Calculated properties

GGA-PBE run on triclinic gallium orthophosphate (GaPO4) (P-1) finished: conventional cell volume (Z = 2) = 155.5 Å³, volume per atom = 12.96 Å³